Simulation summary

formula  symmetry  functional  mean Bader charge (K) [e]  mean Bader charge (In) [e]  mean Bader charge (F) [e]
K3InF6  Pn-3  r²SCAN  0.90  2.17  -0.81